DFT results

r2SCAN run on Zr4GaC2 (Cmcm) (remark: without LO-TO splitting) finished: top zone-centre optical mode = 558 1/cm
r2SCAN+rVV10 run on Y5AgSe8 (F-43m), calculated at 300 K finished: frequency at 50% cumulative lattice thermal conductivity = 25 1/cm, frequency at 90% cumulative lattice thermal conductivity = 90 1/cm
dielectric-dependent PBE0 run on a-In0.7Sc0.3O1.29N0.14/Si interface (remark: a learned potential made the glass; this method failed its lab check) finished: computed electronic band gap of the insulating layer = 2.848 eV
r2SCAN run on CrRh2Pt8 (C2/m) finished: Cr local moment = -3.01 μB, Rh local moment = 0.88 μB
vdW-DF3-opt2 run on LiCrGe2O6 pyroxene finished: single-crystal elastic constant C33 = 166 GPa, single-crystal elastic constant C44 = 56.6 GPa, single-crystal elastic constant C66 = 64.1 GPa
r2SCAN run on Ag (Fm-3m), Zr migration by the vacancy mechanism, fcc, on Ag's site, paired with a vacancy of Ag finished: 3D migration barrier = 0.65 eV, highest solute-jump saddle-point energy E_sp = 0.65 eV, diffusion activation energy = 1.51 eV, vacancy formation energy = 0.86 eV, E_b(sol–vac) (attraction positive) = -0.01 eV
r2SCAN run on NiCuAl2 (Fm-3m) finished: CIE 1976 lightness = 81, CIE 1976 a* coordinate = -1, colour coordinate b* = -6, chroma C* = 6
r2SCAN run on Y5RuSi2 (Pbam) finished: V_zz at the Ru nucleus = -14.4 ×10²¹ V/m², EFG asymmetry parameter η at the Ru site = 0.52, Ru quadrupolar coupling magnitude = 160 MHz, maximum ruthenium nuclear quadrupole resonance (NQR) frequency = 45.8 MHz, V_zz at the Si nucleus = 1.65 ×10²¹ V/m², EFG asymmetry parameter η at the Si site = 0.20
PBEsol run on MgPd3Ag2 (P-3m1) finished: cell volume per atom = 15.5 Å^3/atom
PBEsol run on Cs2InCl5 (P4/mmm) finished: static dielectric constant ε_0 = 7.7
r2SCAN+rVV10 run on FeTh8Ru7Te8 (F-43m) finished: ΔE_f = -0.77 eV atom⁻¹
r2SCAN run on CrSn3(PO4)6 (R3) finished: V_zz at the Cr nucleus = -0.22 ×10²¹ V/m², EFG asymmetry parameter η at the Cr site = 0.00, Cr quadrupolar coupling magnitude = 0.812 MHz, maximum chromium nuclear quadrupole resonance (NQR) frequency = 0.406 MHz